DFT results

crystal; space group; functional; result
rhombohedral B6As(10-11)/cubic YNiBi(110) interface; -; r2SCAN+rVV10; "work of separation 2.50 J/m²; shortest distance across 2.07 Å; interface dipole 1.27 eV"
Ca6ZnGa3; P21/m, #11; r2SCAN meta-GGA; states at the Fermi level 0.32 per eV per atom